Simulation summary

- HoGaO3 (space group Pnma), at 300 K: DFT-r2SCAN lattice thermal conductivity κ_L 7.0 W/m·K, isotope-pure lattice thermal conductivity (LTC) 7.0 W/m·K, lattice thermal conductivity κ_L for 100 nm grains 4.5 W/m·K, lattice thermal diffusivity 2.3 mm²/s, volumetric heat capacity at constant volume 2.99 MJ/(m³ K), heat-capacity-weighted anharmonic linewidth (% of frequency) 2.2